Computed values

| formula | space group | theory | vF (rms) [10⁵ m/s] | a-axis plasma energy ħω_p [eV] | ωp (E ∥ b) [eV] | plasma frequency for light polarized along c [eV] |
|---|---|---|---|---|---|---|
| GaMg2Ni2 | C2/c | r²SCAN | 5.29 | 3.19 | 3.12 | 5.23 |
| Hf3Sn | P63/mmc | r²SCAN | 3.46 | 2.86 | 2.86 | 3.75 |